r2SCAN + spin-orbit coupling predicts that electrons in Mg2GeO4 (Pnma) has a highest power factor over relaxation time (300 K) of 2.6 ×10¹⁰ W/(m K² s), a highest power factor over relaxation time (600 K) of 7.3 ×10¹⁰ W/(m K² s) and a highest power factor over relaxation time (900 K) of 13 ×10¹⁰ W/(m K² s).

vdW-DF-C09 predicts that rhombohedral Sn2NiPd3Sb6 (R-3, rhombohedral) ((10-10) in-plane biaxial strain of +0.5%) has a density of states within about 0.4 eV of the Fermi level of 0.433 states/eV per atom.

r2SCAN+rVV10 predicts that monoclinic C17H20ClN (P21, monoclinic) has a nearest neighbours (C–H) of 1.08 Å, a nearest neighbours (C–C) of 1.39 Å, a nearest neighbours (C–N) of 1.45 Å and a nearest neighbours (C–Cl) of 1.83 Å.

r2SCAN meta-GGA gives triclinic Zr7O8N4 (P-1, triclinic) an elastic constant (C44) of 103 GPa, an elastic constant (C55) of 110 GPa, an elastic constant (C66) of 101 GPa, an elastic constant (C14) of 6.4 GPa, an elastic constant (C15) of 26.3 GPa and an elastic constant (C16) of -0.7 GPa.